First-principles data

Crystal & Space group & Case & Method & Isotropic average of the lattice thermal conductivity at 300 K at the r2SCAN level [W m⁻¹ K⁻¹] & r2SCAN BTE phonon thermal conductivity κph in the direction of poorest heat conduction at 300 K [W m⁻¹ K⁻¹] & Ratio of κL in the most conductive direction to that in the least conductive at 300 K (Boltzmann transport, r²SCAN) & Average relative linewidth ⟨Γ/ω⟩ at 300 K from the r2SCAN phonon Boltzmann equation [%] & Relative coherence contribution to the lattice thermal conductivity at 300 K (BTE, r2SCAN) [%] \\
\hline
ZnInAl3As4Se & R3m, rhombohedral & temperature: 300 & Boltzmann equation in r2SCAN & 15.4 & 8.29 & 2.29 & 0.74 & 0.58 \\